Calculations on dreyerite (VBiO4) with SevenNet-0 (machine-learned potential) yield a unit cell volume of 357.5 Å³ and a number of atoms in the cell of 24.